{"formula": "tetragonal AuCsBr3 perovskite", "sg": "I4/mmm, No. 139", "xc": "DFT-r2SCAN", "bulk modulus [GPa]": 15}
{"formula": "AlMoO3", "sg": "P63/mmc", "xc": "r2SCAN+U", "density [g/cm³]": 5.37, "energy above competing phases [meV/atom]": 16}
{"formula": "NaVO2", "sg": "R-3m", "case": "-1.5% biaxial strain in the (001) plane", "xc": "DFT-PBEsol", "remark": "not the ground state", "strain normal to the (001) plane [%]": 1.036}
{"formula": "Sr2PCl", "sg": "R-3m", "xc": "evGW0 from PBE", "least direct gap by evGW0 [eV]": 2.86}